DFT-r2SCAN run on Cs18Cu5O6Te6 in P1 finished: cell volume V (Z = 1) = 1377 Å³
PET-OMat-S (machine-learned potential) run on Sc3Pt2 in P-3m1 finished: unit cell volume (Z = 1) = 103.1 Å³
optB86b-vdW run on Tl2Sn2Te3 in R-3m finished: unit cell volume (hexagonal axes, 21 atoms) = 706.9 Å³
DFT-HSE06 run on HfMoN2 in P6_3/mmc finished: volume of the conventional unit cell = 87.12 Å³, number of atoms in the cell = 8